Simulation summary

According to DFT-r2SCAN, OsInO4 (No. 113) has a maximum altermagnetic spin splitting of 0.34 eV, a mean altermagnetic spin-splitting energy ⟨ΔE⟩ of 0.065 eV and an energy of the lowest non-altermagnetic order relative to the lowest altermagnetic order of 5.0 meV per magnetic atom. According to r2SCAN+U, GeV2O5 (No. 70) has a maximum altermagnetic spin splitting of 0.19 eV, a mean altermagnetic spin-splitting energy ⟨ΔE⟩ of 0.047 eV and an energy of the lowest non-altermagnetic order relative to the lowest altermagnetic order of 0.5 meV per magnetic atom.